DFT results

- rhombohedral In₂Al₃As₂Sb₃ (space group R3m, No. 160): SevenNet-0 (machine-learned potential) energy of formation -0.2 eV per atom
- cubic GeTe(100) deposited on rock-salt MgO(100): r2SCAN+rVV10 with HSE06 band edges valence offset (film less substrate) 1.88 eV, conduction offset (film less substrate) -4.53 eV
- tetragonal La₂IrAu₃Ga₄ (space group P-4m2, No. 115): DFT (r2SCAN) mean Bader basin volume (La) 21.9 Å³, mean Bader basin volume (Ir) 23.9 Å³, mean Bader basin volume (Au) 24.9 Å³, mean Bader basin volume (Ga) 15.1 Å³
- cubic Mg₄Cu₃AgSb₄ (space group P-43m, No. 215): DFT (PBEsol) longitudinal speed of sound in a polycrystal 4.429 km/s, transverse speed of sound in a polycrystal 2.377 km/s, elastic Debye temperature 289.7 K